PdZn2 (Fddd) by r2SCAN meta-GGA => net magnetic moment 0.00 μB per formula unit
MnBeZn<sub>2</sub>O<sub>4</sub> (I-42m, #121) by AM05 (remark: another spin order may be lower) => net magnetic moment 5.00 μB per formula unit
Y<sub>2</sub>SiPoO<sub>4</sub> (Pbcm, #57) by r2SCAN meta-GGA => magnetic moment 0.00 μB per formula unit
HfVTi<sub>2</sub>S<sub>8</sub> (P3m1, #156) by rVV10 (remark: another spin order may be lower) => net moment per formula unit 1.01 μB